formula & theory & remark & result \\
\hline
NiAl(110) on Mo-ended Mo3Si(001) (A15 structure) & r2SCAN+rVV10 & - & work of separation W_sep 3.37 J/m2; work of adhesion (limited to the metal's work of cohesion) 3.37 J/m2; angle of contact 47 °; interfacial spacing d 1.54 Å \\
Pnma MoO3(100) on Fm-3m CaSe(100) & r2SCAN+rVV10 & - & work of separation W_sep 0.478 J/m2; closest atomic contact across the interface 2.42 Å; interface dipole potential step ΔV 2.14 eV \\
Pm-3n V3Ge(110) on P63/mmc Ru(0001) & r2SCAN+rVV10 & - & work of separation W_sep 5.52 J/m2; closest atomic contact across the interface 2.23 Å; junction contact potential -1.32 eV \\
LaRu2(100) grown on Hf3Te2(001) & r2SCAN+rVV10 & - & work of separation W_sep 1.36 J/m2; closest atomic contact across the interface 2.65 Å; junction contact potential -0.39 eV \\
La2O2Te(101) grown on MgTe2(110) & r2SCAN+rVV10 & - & work of separation W_sep 0.74 J/m2; closest atomic contact across the interface 2.80 Å; interface dipole potential step ΔV -2.06 eV \\
K-terminated cubic perovskite-structured KMgF3(001)–Cu3Au(111) interface & r2SCAN+rVV10 & this method failed a lab check: a work of adhesion's change between two substrates & work of separation W_sep 0.320 J/m2; work of adhesion (limited to the metal's work of cohesion) 0.319 J/m2; angle of contact 144 ° \\
tetragonal HfO2(100) grown on cubic CdSe(110) & r2SCAN+rVV10 & - & work of separation W_sep 0.74 J/m2; closest atomic contact across the interface 2.23 Å; interface dipole potential step ΔV -1.72 eV \\
ErMg(111) grown on ThCu2P2(0001) & r2SCAN+rVV10 & this method failed a lab check: work of separation & work of separation W_sep 2.12 J/m2 \\
I4/mcm Ba3SiO5(001) on Fd-3m Lu2Ti2O7(100) & r2SCAN+rVV10 & - & work of separation W_sep 1.94 J/m2; closest atomic contact across the interface 1.84 Å; interface dipole potential step ΔV -2.62 eV \\
Sr2ZnN2(001) grown on BaSnO3(100) & r2SCAN+rVV10 & - & work of separation W_sep 1.33 J/m2; closest atomic contact across the interface 2.21 Å; interface dipole potential step ΔV -2.36 eV \\
BaZrN2(001) grown on hexagonal BN(0001) & r2SCAN+rVV10 & - & work of separation W_sep 0.386 J/m2; closest atomic contact across the interface 3.29 Å; interface dipole potential step ΔV 0.121 eV \\
Fd-3m Si(110) on Pn-3m Cu2O(110), fit 2 & r2SCAN+rVV10 & - & work of separation W_sep 2.12 J/m2; closest atomic contact across the interface 1.68 Å; interface dipole potential step ΔV -0.429 eV \\
Pt2Si(100) grown on CaS(100) & r2SCAN+rVV10 & this method failed a lab check: work of separation & work of separation W_sep 1.02 J/m2 \\
P63/mmc NbSe2(0001) on Im-3m W(110) & r2SCAN+rVV10 & - & work of separation W_sep 2.14 J/m2; closest atomic contact across the interface 2.54 Å; junction contact potential 0.79 eV \\
I41/amd HfSiO4(100) on Fm-3m PbSe(110) & r2SCAN+rVV10 & - & work of separation W_sep 0.97 J/m2; closest atomic contact across the interface 2.33 Å; interface dipole potential step ΔV 0.66 eV \\
CaO(100) grown on Mg2PN3(100) & r2SCAN+rVV10 & - & work of separation W_sep 0.708 J/m2; closest atomic contact across the interface 2.15 Å; interface dipole potential step ΔV -0.752 eV \\